DFT results

Crystal  Symmetry  Theory  DOS at the Fermi level [per eV per atom]
Cu2P  Fm-3m  DFT-r2SCAN  0.38
ordered Ba0.5Ca0.5Ge2  No. 71  DFT-r2SCAN  0.37
Ag2Co2US6  No. 12  DFT-r2SCAN  0.17
Mg6SnBi2  No. 71  r²SCAN+rVV10  0.44
Mg4GaSn  C2/m  DFT-r2SCAN  0.40
BiMnCr2O8  No. 65  r²SCAN+U  0.18
Zr4IrSi  No. 124  DFT-r2SCAN  1.07
Ag3Sb4Te8  No. 12  r²SCAN+rVV10  0.45
Y2AgSn  No. 11  DFT-r2SCAN  0.42
CaNiGe3  Cmmm  DFT-r2SCAN  0.32
Mn6Ga2CN  No. 225  DFT-r2SCAN  0.28
Ba2AuNpS5  Cmc21  r²SCAN+rVV10  0.18
ZrTi4Cu  No. 123  DFT-r2SCAN  0.87
La3HfP4  No. 65  DFT-r2SCAN  0.24
ScFeRuP2  No. 119  DFT-r2SCAN  0.43
BaPdAsO6  No. 149  DFT-r2SCAN  0.25
AgIn2Ga9  No. 123  DFT-r2SCAN  0.38
MoFe5Pt6  No. 71  DFT-r2SCAN  0.55
WRhZn  No. 129  DFT-r2SCAN  0.30
Y3IrGa3Ge2  P-62m  DFT-r2SCAN  0.22
ZrNbAl  I4/mmm  DFT-r2SCAN  0.90
Ti2VMo5  No. 139  DFT-r2SCAN  1.09
GdPd2In  Fm-3m  DFT-r2SCAN  0.52
SrRh4As2  No. 136  DFT-r2SCAN  0.56
MgTa2Co2  P4/mbm  DFT-r2SCAN  0.36
ZrPdAl2  No. 123  DFT-r2SCAN  0.31
LaNiC2  No. 38  DFT-r2SCAN  0.51
Zr2Rh5Ge  No. 55  DFT-r2SCAN  0.45
Sr2CoGe2  No. 12  DFT-r2SCAN  0.31
La4Mn6O19  No. 197  r²SCAN+U  0.54
Y6Ge2SbS3  C2/m  DFT-r2SCAN  0.18
Pd7ZnAs2  No. 139  DFT-r2SCAN  0.35